First-principles data

Task: estimate the rVV10 result for C₁₈H₈N₄O₂ (C2/m, No. 12).
Answer: conventional cell volume 613.6 Å³ and number of formula units Z 2

Task: estimate the r2SCAN+rVV10 result for Bi₂SeS₂ (R3m, No. 160).
Answer: volume of the conventional unit cell (hexagonal axes, Z = 3) 406.1 Å³ and volume per atom 27.07 Å³